Simulation summary

Task: estimate the r2SCAN+rVV10 with HSE06 band edges result for a Cr_Zn center in tetragonal AgCuZnSiTe4 [I-4, no. 82] (in the growth that favours it most) (remark: further charges may be stable).
Answer: E_form at the VBM (q = +1) 1.42 eV, E_form at the VBM (q = 0) 1.14 eV, E_form at the VBM (q = -1) 1.84 eV and E_form at the VBM (q = -2) 3.75 eV

Task: estimate the r2SCAN with HSE06 band edges result for interstitial Se in MgZn2Se3 [Cc] (in the growth that favours it most) (remark: further charges may be stable).
Answer: E_form at the VBM (q = +2) 1.74 eV, E_form at the VBM (q = +1) 1.60 eV, E_form at the VBM (q = 0) 1.97 eV and E_form at the VBM (q = -2) 7.52 eV

Q: What does r2SCAN with HSE06 band edges give for a Li_Sr center in rhombohedral SrCaNF [R3m, no. 160] (in the growth that favours it most) (remark: further charges may be stable)?
A: The E_form at the VBM (q = 0) is 1.30 eV and the E_form at the VBM (q = -1) is 2.10 eV.

Task: estimate the r2SCAN with HSE06 band edges result for a Li_Zn center in orthorhombic calcium zinc oxide CaZnO2 [Pna21, no. 33] (in the growth that favours it most).
Answer: E_form at the VBM (q = +1) 0.87 eV, E_form at the VBM (q = 0) 1.38 eV and E_form at the VBM (q = -1) 2.53 eV

Task: estimate the r2SCAN with HSE06 band edges result for a V_Ga center in triclinic lutetium gallium sulfide Lu5GaS9 [P-1, no. 2] (in the growth that favours it most) (remark: further charges may be stable).
Answer: E_form at the VBM (q = -3) 7.41 eV

Q: What does r2SCAN with HSE06 band edges give for a N_i center in tetragonal Ca3BN3 [P4/mmm, no. 123] (in the growth that favours it most)?
A: The E_form at the VBM (q = +1) is 1.35 eV, the E_form at the VBM (q = 0) is 1.83 eV, the E_form at the VBM (q = -1) is 2.53 eV, the E_form at the VBM (q = -2) is 3.52 eV and the E_form at the VBM (q = -3) is 4.54 eV.

Q: What does r2SCAN with HSE06 band edges give for a S_P center in anti-bixbyite magnesium phosphide (site 24d at 0.27 0 0.25, in the growth that favours it most)?
A: The E_form at the VBM (q = +1) is -1.28 eV and the E_form at the VBM (q = 0) is 0.92 eV.

Task: estimate the r2SCAN with HSE06 band edges result for a Sn_i center in orthorhombic magnesium tin oxide MgSn2O3 [Pnma, no. 62] (in the growth that favours it most) (remark: further charges may be stable).
Answer: E_form at the VBM (q = +4) 3.00 eV, E_form at the VBM (q = +3) 3.26 eV, E_form at the VBM (q = +2) 2.78 eV, E_form at the VBM (q = +1) 3.66 eV and E_form at the VBM (q = 0) 4.34 eV

Q: What does r2SCAN+rVV10 with HSE06 band edges give for a V_Te center in cubic ordered Hg0.25Cd0.75Te [P-43m, no. 215] (in the growth that favours it most) (remark: further charges may be stable)?
A: The E_form at the VBM (q = +2) is 0.87 eV, the E_form at the VBM (q = +1) is 1.96 eV and the E_form at the VBM (q = 0) is 1.86 eV.

Q: What does r2SCAN+rVV10 with HSE06 band edges give for F on Te's site in Cu2HgSiTe3S [Cm] (site 2a at 0.64 0 0.19, in the growth that favours it most) (remark: further charges may be stable)?
A: The E_form at the VBM (q = +1) is 0.97 eV and the E_form at the VBM (q = -1) is 1.91 eV.

Q: What does r2SCAN with HSE06 band edges give for a Li_Sr center in monoclinic Sr2(CN2)Cl2 [C2/m, no. 12] (in the growth that favours it most) (remark: further charges may be stable)?
A: The E_form at the VBM (q = 0) is 2.86 eV and the E_form at the VBM (q = -1) is 4.30 eV.

Task: estimate the r2SCAN with HSE06 band edges result for a Cu_Sn center in stannite Cu2BeSnS4 (in the growth that favours it most) (remark: further charges may be stable).
Answer: E_form at the VBM (q = +1) 1.51 eV, E_form at the VBM (q = -1) 1.89 eV, E_form at the VBM (q = -2) 3.08 eV and E_form at the VBM (q = -3) 4.80 eV

Task: estimate the r2SCAN+rVV10 with HSE06 band edges result for a Mg_Y center in orthorhombic strontium yttrium aluminum telluride Sr2YAlTe5 [Cmc21, no. 36] (in the growth that favours it most) (remark: further charges may be stable).
Answer: E_form at the VBM (q = +1) 1.01 eV, E_form at the VBM (q = 0) 0.95 eV and E_form at the VBM (q = -1) 1.22 eV

Task: estimate the r2SCAN with HSE06 band edges result for a Mg_Ga center in chalcopyrite copper gallium diselenide [I-42d, no. 122] (in the growth that favours it most).
Answer: E_form at the VBM (q = 0) 0.77 eV and E_form at the VBM (q = -1) 0.81 eV

Task: estimate the r2SCAN with HSE06 band edges result for an As_P center in monoclinic magnesium tetraphosphide [P21/c, no. 14] (site 4e at 0.25 0.21 0.75, in the growth that favours it most).
Answer: E_form at the VBM (q = 0) 0.11 eV

Task: estimate the r2SCAN with HSE06 band edges result for a H_i center in 3R-silver indium oxide (in equilibrium with the phases into which the crystal would decompose).
Answer: E_form at the VBM (q = +1) 0.33 eV and E_form at the VBM (q = 0) 1.88 eV

Task: estimate the r2SCAN with HSE06 band edges result for a V_Mg center in triclinic magnesium pyroborate (site 2i at 0.27 0.63 0.9, in the growth that favours it most) (remark: further charges may be stable).
Answer: E_form at the VBM (q = +3) 4.83 eV, E_form at the VBM (q = +2) 4.89 eV, E_form at the VBM (q = -1) 5.50 eV and E_form at the VBM (q = -2) 8.16 eV

Task: estimate the r2SCAN with HSE06 band edges result for Na vacancy in NaBS2 [R-3c] (in the growth that favours it most) (remark: further charges may be stable).
Answer: E_form at the VBM (q = 0) 1.14 eV and E_form at the VBM (q = -1) 1.84 eV

Task: estimate the r2SCAN with HSE06 band edges result for a Cl_O center in calcite-type scandium borate [R-3c, no. 167] (in the growth that favours it most) (remark: further charges may be stable).
Answer: E_form at the VBM (q = +1) -1.29 eV and E_form at the VBM (q = 0) 4.13 eV

Q: What does r2SCAN with HSE06 band edges give for a Gd_Ag center in kesterite silver zinc tin sulfide (site 2c at 0 0.5 0.25, in the growth that favours it most)?
A: The E_form at the VBM (q = 0) is 2.64 eV.

Q: What does r2SCAN with HSE06 band edges give for a Cl_O center in trigonal magnesium niobium oxide Mg4Nb2O9 [P-3c1, no. 165] (site 12g at 0.03 0.35 0.92, in the growth that favours it most)?
A: The E_form at the VBM (q = 0) is 2.70 eV and the E_form at the VBM (q = -1) is 7.25 eV.

Q: What does r2SCAN+rVV10 with HSE06 band edges give for a Te_i center in monoclinic PtTeSe4 [C2/m, no. 12] (in the growth that favours it most) (remark: further charges may be stable)?
A: The E_form at the VBM (q = +4) is 1.43 eV, the E_form at the VBM (q = +2) is 1.35 eV, the E_form at the VBM (q = +1) is 1.75 eV and the E_form at the VBM (q = 0) is 2.17 eV.

Q: What does r2SCAN with HSE06 band edges give for a Fe_i center in rhombohedral aluminium fluoride (in the growth that favours it most)?
A: The E_form at the VBM (q = -3) is 37.19 eV.

Q: What does r2SCAN with HSE06 band edges give for a La_Ca center in rhombohedral calcium lanthanum niobium oxide Ca2LaNbO6 [R3, no. 146] (site 3a at 0 0 0, in the growth that favours it most) (remark: further charges may be stable)?
A: The E_form at the VBM (q = +1) is -3.60 eV.

Task: estimate the r2SCAN with HSE06 band edges result for a Pd_i center in tetragonal palladium titanium oxide PdTiO4 [I41md, no. 109] (in equilibrium with the phases into which the crystal would decompose) (remark: further charges may be stable).
Answer: E_form at the VBM (q = +4) -2.87 eV and E_form at the VBM (q = +3) -1.43 eV

Q: What does r2SCAN+rVV10 with HSE06 band edges give for an Y_In center in monoclinic yttrium scandium indium selenide YSc2In3Se6 [C2/m, no. 12] (site 4h at 0 0.16 0.5, in the growth that favours it most) (remark: further charges may be stable)?
A: The E_form at the VBM (q = +2) is 1.41 eV, the E_form at the VBM (q = +1) is 2.08 eV and the E_form at the VBM (q = 0) is 2.79 eV.

Q: What does r2SCAN with HSE06 band edges give for a Sn_O center in inverse perovskite Ca3SnO (in the growth that favours it most)?
A: The E_form at the VBM (q = +3) is 5.96 eV, the E_form at the VBM (q = +2) is 5.24 eV and the E_form at the VBM (q = +1) is 5.12 eV.

Q: What does r2SCAN with HSE06 band edges give for a Ni_Ti center in orthorhombic calcium titanium oxide CaTi2O5 [Pbam, no. 55] (site 4h at 0.12 0.64 0.5, in the growth that favours it most) (remark: further charges may be stable)?
A: The E_form at the VBM (q = 0) is 2.02 eV, the E_form at the VBM (q = -1) is 3.28 eV and the E_form at the VBM (q = -2) is 5.93 eV.

Q: What does r2SCAN with HSE06 band edges give for an Al_Zn center in monoclinic strontium zinc tungstate [P21/c, no. 14] (in the growth that favours it most) (remark: further charges may be stable; The perfect crystal gains by a distortion that a defect or a carrier set off in another calculation, so it is probably unstable at 0 K, and these numbers are for the undistorted form)?
A: The E_form at the VBM (q = +1) is -3.23 eV.

Q: What does r2SCAN with HSE06 band edges give for Mn on Mo's site in BaMo3O10 [P21/c] (site 4e at 0.35 0.63 0.41, in the growth that favours it most) (remark: further charges may be stable)?
A: The E_form at the VBM (q = 0) is 2.75 eV, the E_form at the VBM (q = -1) is 5.43 eV and the E_form at the VBM (q = -2) is 8.31 eV.

Q: What does r2SCAN+rVV10 with HSE06 band edges give for a V_Se center in tetragonal barium triselenide [P-421m, no. 113] (site 4e at 0.19 0.69 0.48, in the growth that favours it most) (remark: further charges may be stable)?
A: The E_form at the VBM (q = 0) is 0.82 eV.

Q: What does r2SCAN with HSE06 band edges give for N on S's site in In2S3 [I41/amd] (site 16h at 0 0.01 0.75, in the growth that favours it most)?
A: The E_form at the VBM (q = +3) is 0.56 eV, the E_form at the VBM (q = +2) is 1.27 eV and the E_form at the VBM (q = -1) is 3.67 eV.